Within r2SCAN, InLa6Si2 in Immm is found to have a 11 component of the elastic stiffness tensor in Voigt notation of 68.2 GPa, a 12 component of the elastic stiffness tensor in Voigt notation of 22.7 GPa, a 13 component of the elastic stiffness tensor in Voigt notation of 32.1 GPa, a 22 component of the elastic stiffness tensor in Voigt notation of 72.2 GPa, a 23 component of the elastic stiffness tensor in Voigt notation of 30.0 GPa and a 33 component of the elastic stiffness tensor in Voigt notation of 64.4 GPa.
Zn2Au3Cu4 in P-1 was studied in r2SCAN, where its 24 component of the elastic stiffness tensor in Voigt notation equals 0.4 GPa, its 25 component of the elastic stiffness tensor in Voigt notation equals 15.9 GPa, its 26 component of the elastic stiffness tensor in Voigt notation equals -2.4 GPa, its 34 component of the elastic stiffness tensor in Voigt notation equals -6.2 GPa, its 35 component of the elastic stiffness tensor in Voigt notation equals -3.6 GPa and its 36 component of the elastic stiffness tensor in Voigt notation equals -5.1 GPa.
Ti6Na2O13 in C2/m was studied in r2SCAN, where its 46 component of the elastic stiffness tensor in Voigt notation equals -2.3 GPa.
Pd20Sb7 in R-3 was studied in r2SCAN, where its 15 component of the elastic stiffness tensor in Voigt notation equals 4.0 GPa.
Ca5Sb2Te2 in Cmce was studied in r2SCAN+rVV10, where its 11 component of the elastic stiffness tensor in Voigt notation equals 93.9 GPa, its 12 component of the elastic stiffness tensor in Voigt notation equals 22.2 GPa, its 13 component of the elastic stiffness tensor in Voigt notation equals 23.2 GPa, its 22 component of the elastic stiffness tensor in Voigt notation equals 74.0 GPa, its 23 component of the elastic stiffness tensor in Voigt notation equals 16.0 GPa and its 33 component of the elastic stiffness tensor in Voigt notation equals 69.9 GPa.
C10H20CdN10O10 in P-1 was studied in r2SCAN+rVV10, where its 44 component of the elastic stiffness tensor in Voigt notation equals 18.7 GPa, its 55 component of the elastic stiffness tensor in Voigt notation equals 2.0 GPa, its 66 component of the elastic stiffness tensor in Voigt notation equals 3.7 GPa, its 14 component of the elastic stiffness tensor in Voigt notation equals 0.8 GPa, its 15 component of the elastic stiffness tensor in Voigt notation equals 0.3 GPa and its 16 component of the elastic stiffness tensor in Voigt notation equals 1.5 GPa.
AuY2Si2 in C2/m was studied in r2SCAN, where its 46 component of the elastic stiffness tensor in Voigt notation equals 7.0 GPa.
Ag2CuP4O12 in C2/c was studied in r2SCAN, where its 44 component of the elastic stiffness tensor in Voigt notation equals 10.1 GPa, its 55 component of the elastic stiffness tensor in Voigt notation equals 24.8 GPa, its 66 component of the elastic stiffness tensor in Voigt notation equals 19.5 GPa, its 15 component of the elastic stiffness tensor in Voigt notation equals 3.6 GPa, its 25 component of the elastic stiffness tensor in Voigt notation equals 5.6 GPa and its 35 component of the elastic stiffness tensor in Voigt notation equals -0.8 GPa.
EuSc3B4O12 in C2/c was studied in r2SCAN (remark: elastically unstable), where its 44 component of the elastic stiffness tensor in Voigt notation equals -14.3 GPa, its 55 component of the elastic stiffness tensor in Voigt notation equals 69.7 GPa, its 66 component of the elastic stiffness tensor in Voigt notation equals 63.3 GPa, its 15 component of the elastic stiffness tensor in Voigt notation equals 9.6 GPa, its 25 component of the elastic stiffness tensor in Voigt notation equals 12.4 GPa and its 35 component of the elastic stiffness tensor in Voigt notation equals 37.0 GPa.
Within r2SCAN, Zn2Pt4Y3 in C2/m is found to have a 46 component of the elastic stiffness tensor in Voigt notation of 4.6 GPa.
Within r2SCAN, CoFe2Si in Immm is found to have a 11 component of the elastic stiffness tensor in Voigt notation of 257 GPa, a 12 component of the elastic stiffness tensor in Voigt notation of 163 GPa, a 13 component of the elastic stiffness tensor in Voigt notation of 161 GPa, a 22 component of the elastic stiffness tensor in Voigt notation of 368 GPa, a 23 component of the elastic stiffness tensor in Voigt notation of 69.8 GPa and a 33 component of the elastic stiffness tensor in Voigt notation of 332 GPa.
Within r2SCAN, Pt4GaSi3 in Pm is found to have a 11 component of the elastic stiffness tensor in Voigt notation of 284 GPa, a 12 component of the elastic stiffness tensor in Voigt notation of 146 GPa, a 13 component of the elastic stiffness tensor in Voigt notation of 120 GPa, a 22 component of the elastic stiffness tensor in Voigt notation of 245 GPa, a 23 component of the elastic stiffness tensor in Voigt notation of 153 GPa and a 33 component of the elastic stiffness tensor in Voigt notation of 293 GPa.
In13Au9Sr4 in P-6m2 was studied in r2SCAN, where its 11 component of the elastic stiffness tensor in Voigt notation equals 95.0 GPa, its 12 component of the elastic stiffness tensor in Voigt notation equals 58.1 GPa, its 13 component of the elastic stiffness tensor in Voigt notation equals 54.4 GPa, its 33 component of the elastic stiffness tensor in Voigt notation equals 85.4 GPa and its 44 component of the elastic stiffness tensor in Voigt notation equals 25.0 GPa.
ordered Ca4Sb2.5As0.5 in I-4 was studied in r2SCAN+rVV10, where its 11 component of the elastic stiffness tensor in Voigt notation equals 87.4 GPa, its 12 component of the elastic stiffness tensor in Voigt notation equals 20.9 GPa, its 13 component of the elastic stiffness tensor in Voigt notation equals 24.3 GPa, its 33 component of the elastic stiffness tensor in Voigt notation equals 78.9 GPa, its 44 component of the elastic stiffness tensor in Voigt notation equals 14.5 GPa and its 66 component of the elastic stiffness tensor in Voigt notation equals 20.3 GPa.
Within r2SCAN, NbMgSc2 in Cmmm is found to have a 44 component of the elastic stiffness tensor in Voigt notation of 26.3 GPa, a 55 component of the elastic stiffness tensor in Voigt notation of 51.6 GPa and a 66 component of the elastic stiffness tensor in Voigt notation of 59.6 GPa.
Within r2SCAN+rVV10 and r2SCAN, GeAsP in P21 is found to have a 44 component of the elastic stiffness tensor in Voigt notation of 27.8 GPa, a 55 component of the elastic stiffness tensor in Voigt notation of 26.4 GPa, a 66 component of the elastic stiffness tensor in Voigt notation of 62.0 GPa, a 15 component of the elastic stiffness tensor in Voigt notation of -0.2 GPa, a 25 component of the elastic stiffness tensor in Voigt notation of 0.5 GPa and a 35 component of the elastic stiffness tensor in Voigt notation of 1.2 GPa.
Ga2Zn2Ag3 in C2/m was studied in r2SCAN, where its 46 component of the elastic stiffness tensor in Voigt notation equals 3.5 GPa.
Sn2Pd4MgCa in R-3m was studied in r2SCAN, where its 11 component of the elastic stiffness tensor in Voigt notation equals 181 GPa, its 12 component of the elastic stiffness tensor in Voigt notation equals 90.2 GPa, its 13 component of the elastic stiffness tensor in Voigt notation equals 56.2 GPa, its 33 component of the elastic stiffness tensor in Voigt notation equals 61.3 GPa, its 44 component of the elastic stiffness tensor in Voigt notation equals 34.8 GPa and its 14 component of the elastic stiffness tensor in Voigt notation equals -15.3 GPa.
Within r2SCAN, AuCuRhLa2 in P21/m is found to have a 46 component of the elastic stiffness tensor in Voigt notation of 0.6 GPa.
Within r2SCAN, NiCoLa4 in P21/m is found to have a 46 component of the elastic stiffness tensor in Voigt notation of 3.3 GPa.
Within r2SCAN, Zn3Ni4Nb in R-3m is found to have a 11 component of the elastic stiffness tensor in Voigt notation of 280 GPa, a 12 component of the elastic stiffness tensor in Voigt notation of 143 GPa, a 13 component of the elastic stiffness tensor in Voigt notation of 102 GPa, a 33 component of the elastic stiffness tensor in Voigt notation of 340 GPa, a 44 component of the elastic stiffness tensor in Voigt notation of 31.7 GPa and a 14 component of the elastic stiffness tensor in Voigt notation of -42.0 GPa.
Within r2SCAN+rVV10, LiTl2PaS4 in P2/m is found to have a 44 component of the elastic stiffness tensor in Voigt notation of 29.3 GPa, a 55 component of the elastic stiffness tensor in Voigt notation of 24.9 GPa, a 66 component of the elastic stiffness tensor in Voigt notation of 16.6 GPa, a 15 component of the elastic stiffness tensor in Voigt notation of -12.0 GPa, a 25 component of the elastic stiffness tensor in Voigt notation of 7.8 GPa and a 35 component of the elastic stiffness tensor in Voigt notation of -6.4 GPa.
ordered ZrIn0.75Al0.25 in P4/mmm was studied in r2SCAN, where its 11 component of the elastic stiffness tensor in Voigt notation equals 175 GPa, its 12 component of the elastic stiffness tensor in Voigt notation equals 60.3 GPa, its 13 component of the elastic stiffness tensor in Voigt notation equals 76.1 GPa, its 33 component of the elastic stiffness tensor in Voigt notation equals 150 GPa, its 44 component of the elastic stiffness tensor in Voigt notation equals 84.3 GPa and its 66 component of the elastic stiffness tensor in Voigt notation equals 32.5 GPa.
LaIrO3 in Pnma was studied in r2SCAN, where its 11 component of the elastic stiffness tensor in Voigt notation equals 269 GPa, its 12 component of the elastic stiffness tensor in Voigt notation equals 146 GPa, its 13 component of the elastic stiffness tensor in Voigt notation equals 202 GPa, its 22 component of the elastic stiffness tensor in Voigt notation equals 343 GPa, its 23 component of the elastic stiffness tensor in Voigt notation equals 145 GPa and its 33 component of the elastic stiffness tensor in Voigt notation equals 230 GPa.
C22H42 in P-1 was studied in r2SCAN+rVV10, where its 24 component of the elastic stiffness tensor in Voigt notation equals 3.4 GPa, its 25 component of the elastic stiffness tensor in Voigt notation equals 2.1 GPa, its 26 component of the elastic stiffness tensor in Voigt notation equals -0.2 GPa, its 34 component of the elastic stiffness tensor in Voigt notation equals 4.5 GPa, its 35 component of the elastic stiffness tensor in Voigt notation equals 0.9 GPa and its 36 component of the elastic stiffness tensor in Voigt notation equals 3.1 GPa.
Within r2SCAN, Sn2InLa in P4/mmm is found to have a 11 component of the elastic stiffness tensor in Voigt notation of 91.5 GPa, a 12 component of the elastic stiffness tensor in Voigt notation of 39.2 GPa, a 13 component of the elastic stiffness tensor in Voigt notation of 45.8 GPa, a 33 component of the elastic stiffness tensor in Voigt notation of 80.2 GPa, a 44 component of the elastic stiffness tensor in Voigt notation of 35.1 GPa and a 66 component of the elastic stiffness tensor in Voigt notation of 38.3 GPa.
Within r2SCAN, Pd2Mg2Si in C2/c is found to have a 44 component of the elastic stiffness tensor in Voigt notation of 27.2 GPa, a 55 component of the elastic stiffness tensor in Voigt notation of 44.7 GPa, a 66 component of the elastic stiffness tensor in Voigt notation of 41.1 GPa, a 15 component of the elastic stiffness tensor in Voigt notation of -22.5 GPa, a 25 component of the elastic stiffness tensor in Voigt notation of 3.1 GPa and a 35 component of the elastic stiffness tensor in Voigt notation of -5.6 GPa.
PtS2 in Pbca was studied in r2SCAN+rVV10, where its 11 component of the elastic stiffness tensor in Voigt notation equals 221 GPa, its 12 component of the elastic stiffness tensor in Voigt notation equals 21.2 GPa, its 13 component of the elastic stiffness tensor in Voigt notation equals 23.3 GPa, its 22 component of the elastic stiffness tensor in Voigt notation equals 279 GPa, its 23 component of the elastic stiffness tensor in Voigt notation equals 17.8 GPa and its 33 component of the elastic stiffness tensor in Voigt notation equals 34.7 GPa.
Within r2SCAN, MoNbB2 in Pmc21 is found to have a 44 component of the elastic stiffness tensor in Voigt notation of 160 GPa, a 55 component of the elastic stiffness tensor in Voigt notation of 253 GPa and a 66 component of the elastic stiffness tensor in Voigt notation of 201 GPa.
Within r2SCAN, Ga2AgCuY2 in P3m1 is found to have a 11 component of the elastic stiffness tensor in Voigt notation of 175 GPa, a 12 component of the elastic stiffness tensor in Voigt notation of 61.8 GPa, a 13 component of the elastic stiffness tensor in Voigt notation of 51.5 GPa, a 33 component of the elastic stiffness tensor in Voigt notation of 106 GPa, a 44 component of the elastic stiffness tensor in Voigt notation of 45.7 GPa and a 14 component of the elastic stiffness tensor in Voigt notation of 3.8 GPa.
Se2F in P1 was studied in r2SCAN+rVV10, where its 45 component of the elastic stiffness tensor in Voigt notation equals -3.0 GPa, its 46 component of the elastic stiffness tensor in Voigt notation equals 5.1 GPa and its 56 component of the elastic stiffness tensor in Voigt notation equals 4.4 GPa.
Na2SeO3 in P21/c was studied in r2SCAN, where its 11 component of the elastic stiffness tensor in Voigt notation equals 65.4 GPa, its 12 component of the elastic stiffness tensor in Voigt notation equals 26.1 GPa, its 13 component of the elastic stiffness tensor in Voigt notation equals 24.4 GPa, its 22 component of the elastic stiffness tensor in Voigt notation equals 81.7 GPa, its 23 component of the elastic stiffness tensor in Voigt notation equals 21.6 GPa and its 33 component of the elastic stiffness tensor in Voigt notation equals 56.2 GPa.